Calculated properties

* amorphous Ag$_{3.9}$Sb$_{33.6}$Te$_{62.5}$: r2SCAN+rVV10 (remark: a learned potential made the glass) electronic dielectric constant 20.2, ε$_s$ 52.1
* SrPdP (space group P63/mmc), (10-10) surface, ending in P (out of PdP) over Pd (out of PdP) and 2 Sr: r²SCAN out-of-plane displacement of outer phosphorus atoms (positive away from the slab centre) -0.22 Å
* orthorhombic Ba$_3$P$_4$(100)/cubic ZnSe$_2$(100) heterojunction: r2SCAN+rVV10 with HSE06 band edges hole barrier from Ba$_3$P$_4$ into ZnSe$_2$ 0.14 eV, electron barrier from ZnSe$_2$ into Ba$_3$P$_4$ -0.45 eV
* Ba3MgPtO6 (space group R-3c): HSE theoretical lowest direct bandgap 4.44 eV, theoretical band gap in the presence of spin-orbit coupling 4.30 eV, theoretical direct gap E$_g$,dir with spin-orbit coupling included 4.35 eV
* Ag$_3$ScCl$_6$ (space group No. 148): r²SCAN V/N 23.6 Å³/atom
* Ba2BiAlS5 (space group Cmc21): r2SCAN+rVV10 effective hole mass parallel to a 0.97 m_0, c-axis hole mass m$_h$,c 1.6 m_0, hole effective mass along [010] 2.7 m_0
* Zr$_{12}$C$_6$As$_2$PSe$_3$ (space group No. 189): HSE theoretical E$_g$ 0.00 eV
* CsErCdTe3 (space group Cmcm): r2SCAN and r2SCAN+rVV10 maximum polar-mode LO frequency ω$_{LO}$ 176 cm⁻¹
* cubic Lu$_2$Ti$_2$O$_7$(100) covered by cubic Lu$_2$O$_3$(100): r2SCAN+rVV10 ideal work of separation (W$_{sep}$) 1.65 J/m2, minimum interfacial distance 1.86 Å, interface dipole Δ 0.127 eV
* vacancy-ordered double perovskite rubidium hexabromotitanate(IV): B3PW91 theoretical E$_g$ 2.99 eV
* Zn$_2$InSn$_2$ (space group No. 139): r2SCAN+SOC V/N 23.5 Å³/atom
* amorphous (Ta$_2$O$_5$)$_{0.508}$(ZrO$_2$)$_{0.413}$(Al$_2$O$_3$)$_{0.079}$: r²SCAN (remark: a learned potential made the glass) low-frequency dielectric constant 18.335
* RbRuO4 (space group I41/a): r²SCAN VB1–VB2 splitting in the spin channel of the VBM 2.36 eV
* Zn$_2$NiPoO$_6$ (space group No. 15): r2SCAN+U magnitude of the Ni spin magnetic moment with spin-orbit coupling 1.67 Bohr magnetons
* CrCo2Al (space group Fm-3m), +1% biaxial strain in the (001) plane: HSE minimum optical phonon frequency ω$_{min}$ at the Γ point (imaginary modes negative) 238.5 cm⁻¹
* C$_{15}$H$_{18}$Cl$_2$O$_3$ (space group No. 2): r2SCAN+rVV10 V/N 9.5 Å³/atom
* TiRhAg$_2$Al$_8$ (space group No. 89): r2SCAN+D3(BJ)-ATM density of states within about 0.4 eV of the Fermi energy 0.418 states/eV per atom
* amorphous Sb16Se70.6Te13.4: a learned potential (remark: the network and its density may be an artifact of the potential) mass density 4.878 g cm⁻³, total atomic number density 31.806 atoms/nm³
* LaBiO2Te (space group I4mm): r²SCAN α$_e$ 1.10, electron polaron binding energy E$_p$ 33 meV, electron polaron effective mass 0.27 m_0, dimensionless Fröhlich hole–phonon coupling constant 2.45, hole polaron stabilization energy 75 meV
* Pd$_4$As$_3$Se$_5$ (space group No. 146): r²SCAN C11 143 GPa, C12 79.4 GPa, C13 80.1 GPa, C33 140 GPa, C44 40.1 GPa, C14 1.3 GPa
* Rb$_3$Y$_2$NpSe$_6$ (space group No. 12), 237Np Mössbauer spectroscopy: r2SCAN+rVV10 chemical isomer shift of neptunium with respect to NpAl$_2$ 23 mm/s
* RbK(NO3)2 (space group C2/c): r2SCAN + SOC valence-band spin splitting 0.00 meV, valence-band spin-splitting coefficient α 0.00 eV Å, energy separation of the spin-split conduction bands 0.00 meV, linear spin-splitting coefficient of the conduction band 0.00 eV Å
* Sr$_2$CaInO (space group No. 123): r2SCAN+rVV10 compression modulus 47 GPa
* Zr$_2$TaC$_2$ (131) (space group No. 15), top layer Ta, then Zr$_4$C$_4$: r²SCAN work function Φ 3.69 eV
* Zn$_2$CdS$_2$Se (space group No. 36): GGA-PBEsol V/N 21.9 Å³/atom
* Y$_5$CN$_4$ (space group No. 166), neutral C self-interstitial ($\mathrm{C_{i}}$), 30-atom cell: HSE density of states within about 0.4 eV of the Fermi energy 0.088 states/eV per atom
* HfZr$_2$TaN$_4$ (space group No. 156): GGA-PBEsol elastic modulus C$_{33}$ 554.1 GPa, elastic modulus C$_{44}$ 136.3 GPa, Voigt-Reuss-Hill Poisson ratio ν$_{VRH}$ 0.257, aggregate compressional wave velocity V$_P$ 6.835 km s⁻¹, isotropic aggregate V$_S$ 3.907 km s⁻¹, Debye temperature (elastic) 575.8 K
* SrLaAuSe$_3$ (space group No. 63): HSE theoretical E$_g$ 2.07 eV
* Mg$_2$PtSi$_2$ (space group No. 12): r²SCAN ħω_p (intraband, unscreened) 4.59 eV, lowest unscreened intraband plasma energy over electric-field directions 3.35 eV, lowest bulk plasmon energy 17.21 eV, opaque-surface solar absorptance α$_{sol}$ 45 %, visible light transmission (VLT) through a 10 nm film 25 %, spectral extent of optical hyperbolicity 0.00 eV
* Sr2Cu2CoO2S2 (space group I4/mmm): r²SCAN mean net atomic charge of Sr from Bader analysis 1.54 e, mean net atomic charge of Cu from Bader analysis 0.42 e, mean net atomic charge of Co from Bader analysis 1.18 e, mean net atomic charge of O from Bader analysis -1.38 e, mean net atomic charge of S from Bader analysis -1.18 e
* Ag$_3$AsSe$_4$ (100) (space group No. 31): r²SCAN (remark: may be polar) surface energy σ 0.31 J/m2
* KUTaS₆ (space group P312, trigonal): r2SCAN+rVV10 number of 3p electrons per sulfur atom in filled states 4.4, sulfur 3p band centre (filled states only, valence band top at zero) -1.93 eV